Simulation summary

Within vdW-DF-cx, Fe substituting for Ni in Mg4NiO5 in C2/m (1 in 5) is found to have a cell spin magnetic moment of 12 μB and a maximum atom-resolved spin moment of 3.577 μB.
A Mn atom occupying a Ti lattice site (Mn_Ti) (3-fold site) in 413 MAX phase Ti₄AlN₃ (12.5% Mn substitution) was studied in WC (remark: doubtful: the moment doesn't fit the electron count, so bands are partly filled on this k-mesh), where its cell spin magnetic moment equals 0.736 μB and its maximum atom-resolved spin moment equals 0.697 μB.